Calculations on elpasolite Rb2NaInF6 with r²SCAN yield a conventional cell volume of 647.1 Å³, a number of formula units Z of 4 and a volume per atom of 16.18 Å³.
With HSE06, we obtain for LaCu in Cmcm a unit-cell volume of 204.7 Å³ and a number of atoms in the cell of 8.
Calculations on MgZnS2 in P3m1 with r²SCAN yield a unit cell volume of 77.08 Å³, a number of formula units Z of 1 and a volume per atom of 19.27 Å³.
Calculations on Mn2FeCl6 in Pnnm with r2SCAN+U yield a volume of the conventional unit cell (18 atoms) of 400.0 Å³.